AgO8Se2Zn (space group C2/m)
functional: r²SCAN
mean Bader charge (Ag): 1.16 e
mean Bader charge (Zn): 1.49 e
mean Bader charge (Se): 2.97 e
mean Bader charge (O): -1.07 e